DFT results

compound	space group	theory	result
Ga3AsS3	Pc	HSE06	calculated smallest valence-to-conduction band separation at the same k-point 2.72 eV; calculated E_gap with SO coupling 2.71 eV
GaGeSi4Se	P-3m1	HSE06	calculated smallest valence-to-conduction band separation at the same k-point 1.64 eV